Calculated properties

AMSET without the carriers' screening of phonons (r²SCAN's bands fitted to HSE06's, with spin-orbit coupling) run on indium gallium zinc oxide (ZnInGaO4) (R3m, No. 160) finished: polar optical phonon (POP) fraction of intrinsic electron scattering at 900 K = 98 %, AMSET n-type PF_best/PF_worst at 900 K and the optimal doping for the best axis = 1.0, (S²σ)_max along the best-performing axis (n-type, T = 900 K, AMSET) = 2.9 μW/(cm K²), electrical conductivity at an electron concentration of 10¹⁹ cm⁻³ and 900 K (AMSET) = 33 S/cm, electron drift mobility μ computed using AMSET at a carrier density of 10¹⁹ cm⁻³ and 900 K = 20 cm² V⁻¹ s⁻¹